Calculated properties

Crystal  Space group  Method  Remark  Net magnetic moment [μB/formula unit]
LiMg₂Ga intermetallic  Fm3̄m  PBE  -  0.00
CaCO₂(BF₄)F  C222₁  r2SCAN  -  0.00
calcium niobium nitride CaNbN₂  R3̄m  PBE  -  0.00
MgPtIn₂ intermetallic  Fm3̄m  r2SCAN  -  0.00
rubidium tin hydride RbSnH₃  R3m  r2SCAN+rVV10  -  0.00
manganese iron arsenide Mn₅Fe₃As₄  P4̄2m  r2SCAN  -  0.00
titanium beryllium carbide TiBeC  P6₃/mmc  r2SCAN  -  0.00
Ca3PdS4  C2/m  r2SCAN+rVV10  -  0.00
BaPr2Sc2O7  P42/mnm  r2SCAN+rVV10  4f moments left out  0.00
Ca₂MgB₁₂O₂₁  Pm  r2SCAN  -  0.00
MnFeSnSe3  P21/m  r2SCAN+rVV10  -  0.00
scandium zirconium selenide Sc₆ZrSe₈  Fm3̄m  r2SCAN  -  0.00
magnesium manganese germanide MgMnGe  P4/nmm  PBE  other calculations of this phase find no net moment  2.04
Ba₈PdTe₅O₂₄  R3m  r2SCAN  -  2.00
RbAu5  P6/mmm  r2SCAN+rVV10  -  0.00
NiPd₆Hg₅ intermetallic  P4/mmm  r2SCAN  -  0.76
Be₄B (tetraberyllium boride)  P4/mcc  r2SCAN+rVV10  -  0.00
potassium tin telluride K₂SnTe₅  I4/mcm  r2SCAN+rVV10  -  0.00
K₂Pt₂In intermetallic  Immm  r2SCAN+rVV10  -  0.00
Sc₂Cu₂In intermetallic  P4/mbm  r2SCAN+rVV10  -  0.00
neptunium cobalt silicide NpCoSi  Pnma  r2SCAN  the magnetic order is undecided  2.93
Ba8BiV15O40(SeO3)8  Pm  r2SCAN  -  0.00
barium aluminum silicide Ba₃Al₂Si₃  P6̄2m  PBE  -  0.00
KGeIO₆  P312  HSE06+D3  -  0.00
copper indium sulfide CuIn₅S₈  C2  r2SCAN+rVV10  -  0.00
MnCoPtNi  Pmmm  LDA  another spin order may be lower  4.05
Cu4ZrS4  P-42m  HSE06+D3  -  0.00
orthorhombic lead zirconate  -  r2SCAN  -  0.00
MnSiS₄  C2/m  r2SCAN+rVV10  -  0.00
Co₂ScSbO₆  R3  r2SCAN+U  -  0.00
CoF₃ (cobalt trifluoride)  Pm3̄m  LDA+U  another spin order may be lower  4.0
hafnium gallium telluride Hf₅GaTe₂  I4/mcm  PBE  -  0.00